Computed values

According to MACE-MPA-0 (machine-learned potential), Pd4GeSi in P4/mmm has a V/N of 16.3 Å³/atom.